Simulation summary

HfGe3O8 (Amm2) by MACE-MPA-0 (machine-learned potential) → conventional cell volume 265.1 Å³, number of atoms in the cell 24
TaRhCo2 (P4/mmm) by r²SCAN+rVV10 → conventional cell volume 50.17 Å³, number of atoms in the cell 4, volume per atom 12.54 Å³
Zr2MnH6 (I4/mmm) by DFT (r2SCAN) → conventional cell volume (18 atoms) 153.9 Å³, volume per atom 8.550 Å³
LiCdAlTe3 (Cm) by DFT (r2SCAN) → conventional cell volume (12 atoms) 380.2 Å³
C7H9N (C2/c) by r²SCAN+rVV10 → conventional cell volume 586.2 Å³, number of atoms in the cell 68
Pb2O3 (R3c) by r²SCAN+rVV10 → conventional cell volume (hexagonal axes, Z = 6) 453.0 Å³
Cu6In (P3m1) by DFT (r2SCAN) → conventional cell volume 904.4 Å³, number of formula units Z 10, volume per atom 12.92 Å³
Hf7Te (Fm-3m) by MACE-MPA-0 (machine-learned potential) → conventional cell volume 696.0 Å³, number of formula units Z 4, volume per atom 21.75 Å³
Ca4Ag2AuBi (R-3m) by SOGGA → conventional cell volume (hexagonal axes, 24 atoms) 596.4 Å³
Mg3Zn2O5 (I4/mmm) by revTPSS → conventional cell volume 192.2 Å³, number of atoms in the cell 20
hexagonal diamond Si by DFT (PBE) → conventional cell volume (4 atoms) 81.70 Å³, volume per atom 20.43 Å³
K3GaF6 (Fm-3m) by hybrid DFT (HSE06) → conventional cell volume 674.8 Å³, number of formula units Z 4
Eu6Ag8Cu15 (Fm-3m) by PBE+U → conventional cell volume (116 atoms) 2148 Å³
Mo8Si3Ge (P422) by DFT (PBEsol) → conventional cell volume 173.2 Å³, number of formula units Z 1
NaCoF4 (P21/c) by r²SCAN+U → conventional cell volume 143.4 Å³, number of formula units Z 2, volume per atom 11.95 Å³
GaSe2 (P21/c) by r²SCAN+rVV10 → conventional cell volume (12 atoms) 303.6 Å³, volume per atom 25.30 Å³